Calculated properties

LiCuZnAl in F-43m by r2SCAN -> unit cell volume (16 atoms) 206.9 Å³
Ti₃O₄ in I4/mmm by HISS -> unit cell volume (14 atoms) 135.5 Å³, volume per atom 9.676 Å³
rock-salt lithium chloride by PBEsol -> unit cell volume (8 atoms) 129.8 Å³
Ti₂Ir₃Ni₂Al₃ in P4mm by PBEsol -> volume of the conventional unit cell (Z = 1) 132.6 Å³
GaAlAsSb in Pmm2 by PET-OMAD-S (machine-learned potential) -> cell volume 103.0 Å³, number of atoms in the cell 4
RbAlPBr in Cc by PBE+D3(BJ) -> unit cell volume 495.2 Å³, number of formula units Z 4, volume per atom 30.95 Å³
Sr₇Si₂₁N₃₂ in Pm by r2SCAN -> unit-cell volume (60 atoms) 725.4 Å³
In₂SnTe₃ in P3m1 by r2SCAN+rVV10 -> cell volume V 421.9 Å³, number of atoms in the cell 12
Hf₄InGaC₂ in P-6m2 by HSE06 -> unit cell volume 135.8 Å³, number of formula units Z 1
2H delafossite copper indium oxide by PET-OMat-S (machine-learned potential) -> cell volume (Z = 2) 113.9 Å³
LiCa2Ag3 in P-3m1 by r2SCAN -> unit cell volume 137.2 Å³, number of formula units Z 1, volume per atom 22.87 Å³
TlLuOS in P6₃mc by r2SCAN+rVV10 -> volume of the unit cell 325.9 Å³, number of formula units Z 4